[r2SCAN with HSE06 band edges] cubic ordered AlSb0.125As0.875 (F-43m, no. 216), Sb interstitial, defect formation energy minimized over growth conditions: E_f(q = +3, E_F = E_VBM) = 2.85 eV, E_f(q = +2, E_F = E_VBM) = 3.21 eV, E_f(q = +1, E_F = E_VBM) = 3.14 eV
[r2SCAN with HSE06 band edges] DyBi2O4I (P4/mmm), Eu on Bi's site, in the growth that favours it most (remark: further charges may be stable): E_f(q = 0, E_F = E_VBM) = 0.38 eV, E_f(q = -1, E_F = E_VBM) = 2.00 eV, E_f(q = -2, E_F = E_VBM) = 5.02 eV
[r2SCAN with HSE06 band edges] triclinic Sr4Hf3SnO12 (P-1, no. 2), Sb at the Sn position, defect formation energy minimized over growth conditions: E_f(q = +1, E_F = E_VBM) = -3.28 eV, E_f(q = -1, E_F = E_VBM) = 5.36 eV
[r2SCAN with HSE06 band edges] monoclinic AgCuGeSe3 (Cc, no. 9), Sb at the Ge position, defect formation energy minimized over growth conditions: E_f(q = -1, E_F = E_VBM) = 1.45 eV
[r2SCAN+rVV10 with HSE06 band edges] rock-salt barium telluride, vacancy on the Te sublattice, defect formation energy minimized over growth conditions (remark: further charges may be stable): E_f(q = +2, E_F = E_VBM) = -2.90 eV, E_f(q = +1, E_F = E_VBM) = -1.75 eV, E_f(q = 0, E_F = E_VBM) = 0.50 eV
[r2SCAN with HSE06 band edges] orthorhombic CaSc2S4 (Pnma, no. 62), S interstitial, defect formation energy minimized over growth conditions (remark: further charges may be stable): E_f(q = 0, E_F = E_VBM) = 1.36 eV, E_f(q = -1, E_F = E_VBM) = 3.57 eV, E_f(q = -2, E_F = E_VBM) = 5.28 eV
[r2SCAN with HSE06 band edges] scheelite-type lutetium orthovanadate (I41/a, no. 88), Lu interstitial, defect formation energy minimized over growth conditions: E_f(q = +3, E_F = E_VBM) = -3.54 eV, E_f(q = +1, E_F = E_VBM) = 1.92 eV, E_f(q = 0, E_F = E_VBM) = 5.21 eV
[r2SCAN+rVV10 with HSE06 band edges] monoclinic GaAlTe3 (Cc, no. 9), Al on the Ga site, defect formation energy minimized over growth conditions: E_f(q = 0, E_F = E_VBM) = 0.00 eV, E_f(q = -2, E_F = E_VBM) = 3.49 eV
[r2SCAN with HSE06 band edges] rhombohedral ordered Cd0.8Zn0.2S (R3m, no. 160), S on the Cd site, Wyckoff 3a (0, 0, 0.2), at the chemical potential limit that most favors the defect: E_f(q = +2, E_F = E_VBM) = 1.18 eV, E_f(q = +1, E_F = E_VBM) = 1.40 eV, E_f(q = 0, E_F = E_VBM) = 2.09 eV, E_f(q = -1, E_F = E_VBM) = 3.81 eV, E_f(q = -2, E_F = E_VBM) = 5.78 eV
[r2SCAN+rVV10 with HSE06 band edges] monoclinic ZnInGeAs3 (Cm, no. 8), Al at the Ge position, defect formation energy minimized over growth conditions: E_f(q = 0, E_F = E_VBM) = 0.14 eV, E_f(q = -1, E_F = E_VBM) = 0.19 eV
[r2SCAN+rVV10 with HSE06 band edges] monoclinic In3AsSe3 (Cm, no. 8), vacancy on the In sublattice, Wyckoff 2a (0, 0, 0), at the chemical potential limit that most favors the defect (remark: further charges may be stable): E_f(q = -1, E_F = E_VBM) = 2.31 eV, E_f(q = -2, E_F = E_VBM) = 3.60 eV, E_f(q = -3, E_F = E_VBM) = 4.99 eV
[r2SCAN with HSE06 band edges] orthorhombic La2SnS5 (Pbam, no. 55), Mg at the La position, defect formation energy minimized over growth conditions: E_f(q = +1, E_F = E_VBM) = 1.88 eV, E_f(q = 0, E_F = E_VBM) = 1.47 eV, E_f(q = -1, E_F = E_VBM) = 1.48 eV